DFT results

r2SCAN+U predicts that the SnCrGeO6 (110) surface (No. 102) (outermost layer 2 O, subsurface O, from the bulk band edges) has a VBM depth below vacuum of 7.1 eV.

HSE06 gives the (10-1) surface of CrV3O9 (C2/c) (ending in O over O, from the bulk band edges) a VBM depth below vacuum of 9.8 eV.

r2SCAN gives the α-quartz SiO2 (01-11) surface (No. 154) (outermost layer O, subsurface Si, from the bulk band edges) a VBM depth below vacuum of 8.3 eV. In the lab, SiO2 (amorphous) shows a surface ionisation energy of 9.4 eV.

HSE06 gives the BiAsS3 (001) surface (No. 62) (outermost layer S, subsurface Bi, from the bulk band edges) a VBM depth below vacuum of 5.8 eV.